DFT results

## Na2Se3Ti (No. 12), (110) slab
r2SCAN+rVV10 results
surface energy: 0.5 J m-2

## GaMnNi2 (No. 139), (100) slab, d_slab = 5.6 Å
r2SCAN results
remark: doubtful: it includes the strain energy of another functional's geometry
surface energy: 1.9 J m-2

## Al2MnO2Ru3Zr6 (No. 166), (0001) slab
r2SCAN results
surface energy: 2.0 J m-2

## AgLi3Nb8O22 (No. 1), (01-1) slab
r2SCAN results
surface energy: 0.8 J m-2

## α-Gd2Mo3O12, (110) slab
r2SCAN results
surface energy: 0.6 J m-2

## HfTiMnNiSi2 (P31m), (11-22) surface
r2SCAN+rVV10 results
surface energy: 2.3 J m-2

## FeNb4S8 (No. 194), (10-11) slab, outermost layer half a plane of Fe, subsurface 2 S, 2 S and 4 Nb
r2SCAN results
surface energy: 1.0 J m-2

## Na2BaMo2O8 (C2/c), (100) surface
r2SCAN results
surface energy: 0.2 J m-2

## Re3Fe13 (Amm2), (011) surface
r2SCAN results
surface energy: 2.8 J m-2

## La3V2N6 (I4/mmm), (001) surface, ending in N over La
r2SCAN results
surface energy: 0.8 J m-2

## NiPTi (No. 62), (001) slab, outermost layer Ni, subsurface P
r2SCAN results
surface energy: 2.3 J m-2

## K2PtSb2 (No. 63), (100) slab, d_slab = 6.9 Å
r2SCAN results
surface energy: 0.1 J m-2